According to r²SCAN, U3Co3Sb4 (I-43d) has a density of states at the Fermi level of 0.37 per eV per atom.
According to r²SCAN, Cr3S4-type FeTi2S4 has a density of states at the Fermi level of 0.39 per eV per atom.
At the r²SCAN level, La3Ni3Ir (Cmcm) shows a density of states at the Fermi level of 0.70 per eV per atom.
At the r²SCAN level, Nb5W2Mo5 (C2/m) shows a density of states at the Fermi level of 0.51 per eV per atom.
According to r²SCAN, Hf2NiAu3Al2 (P3m1) has a density of states at the Fermi level of 0.40 per eV per atom.
According to r2SCAN+rVV10, SrSbSe2F (P4/nmm) has a density of states at the Fermi level of 0.005 per eV per atom.
According to r²SCAN, Y6RhZn (I4/mmm) has a density of states at the Fermi level of 0.73 per eV per atom.
According to r²SCAN, LaInGe2 (P42mc) has a density of states at the Fermi level of 0.23 per eV per atom.
According to r²SCAN, Hf2FeAl3 (P63/mmc) has a density of states at the Fermi level of 0.55 per eV per atom.
At the r²SCAN level, Ag5Zn (R-3c) shows a density of states at the Fermi level of 0.26 per eV per atom.
At the r²SCAN level, Sc2Mn3RhSi4 (P-4m2) shows a density of states at the Fermi level of 0.35 per eV per atom.
At the r2SCAN+rVV10 level, TaV2Te6 (C2/m) shows a density of states at the Fermi level of 0.37 per eV per atom.
According to r²SCAN, Sr4Pt2Ag (R-3m) has a density of states at the Fermi level of 0.60 per eV per atom.
At the r²SCAN level, YSc3 (Cmcm) shows a density of states at the Fermi level of 0.88 per eV per atom.
According to r²SCAN, Au6Zn5Ga (Cmmm) has a density of states at the Fermi level of 0.23 per eV per atom.
At the r²SCAN level, Sc4Ru2Zn (R-3m) shows a density of states at the Fermi level of 0.74 per eV per atom.
According to r²SCAN, Hf2PtAl3 (P63/mmc) has a density of states at the Fermi level of 0.56 per eV per atom.
According to r²SCAN, LaMg8Ag4 (I4/mmm) has a density of states at the Fermi level of 0.54 per eV per atom.
At the r²SCAN level, FeZn2Ga (I4/mmm) shows a density of states at the Fermi level of 0.34 per eV per atom.
According to r²SCAN, Fe2TiGa (Fm-3m) has a density of states at the Fermi level of 1.41 per eV per atom.
At the r²SCAN level, Sr3Zn2Ga4 (P-6m2) shows a density of states at the Fermi level of 0.54 per eV per atom.
At the r2SCAN+rVV10 level, Gd2PCl2 (P-3m1) shows a density of states at the Fermi level of 0.31 per eV per atom.
According to r2SCAN+rVV10, La4GeS3 (R-3m) has a density of states at the Fermi level of 0.32 per eV per atom.
At the r²SCAN level, TiPd6Au (P4/mmm) shows a density of states at the Fermi level of 0.66 per eV per atom.